DFT results

r2SCAN+U gives FeCo7Ca4Sr4O24 (Cm) a volume of 11.0 A^3/atom.